Calculated properties

Experimentally, Ge (Fd-3m) has a hole mass of 0.37 m_e (mean value). Experimentally, Ge (diamond, Fd-3m) has a hole mass of 0.34 m_e (300 K, density-of-states). r2SCAN meta-GGA predicts that Ge (P42/mnm) has a hole mass (in the ab plane) of 0.59 m_e and a hole mass (along c) of 0.41 m_e.

r2SCAN+rVV10 predicts that K2CaCdSb2 (P-4m2) has a hole mass (in the ab plane) of 0.57 m_e.

r2SCAN+rVV10 predicts that rubidium cadmium bromide (RbCdBr₃) (Pnma, orthorhombic) has a hole mass (along a) of 1.5 m_e, a hole mass (along b) of 2.1 m_e and a hole mass (along c) of 14 m_e.

r2SCAN meta-GGA gives Cr₃RbSe₃ (P6₃/m, hexagonal) a hole mass (in the ab plane) of 36 m_e and a hole mass (along c) of 2.4 m_e.

r2SCAN+U predicts that SnMnBi₂O₆ (R3, rhombohedral) has a hole mass (in the ab plane) of 2.9 m_e and a hole mass (along c) of 2.5 m_e.

r2SCAN meta-GGA predicts that Ba2CuScO4 (P4/mmm) has a hole mass (in the ab plane) of 5.3 m_e and a hole mass (along c) of 2.7 m_e.

r2SCAN meta-GGA gives Mg2VN3 (Cmc21) a hole mass (along c) of 0.79 m_e, a hole mass (along b) of 2.5 m_e and a hole mass (along a) of 4.1 m_e.

r2SCAN meta-GGA predicts that Ag₅LiCl₆ (C2/m, monoclinic) has a hole mass (at 11° from [101]) of 1.1 m_e, a hole mass (at 12° from [10−1]) of 1.4 m_e and a hole mass (along b) of 2.7 m_e.